cubic intermetallic PdZn [P2$_1$3] by DFT (r2SCAN) -> unit cell volume 114.8 Å³, number of atoms in the cell 8
tetradymite-type Hf2PTe2 [R-3m] by r2SCAN+rVV10 -> unit cell volume (hexagonal axes, Z = 3) 370.7 Å³
trigonal intermetallic Ni$_2$InCuSn$_4$ [P$\bar{3}$m1] by DFT-PBEsol -> unit cell volume (8 atoms) 155.3 Å³, volume per atom 19.42 Å³
hexagonal titanium copper gallium nitride Ti$_4$CuGaN$_2$ [P$\bar{6}$m2] by DFT (LDA) -> unit cell volume 96.49 Å³, number of formula units Z 1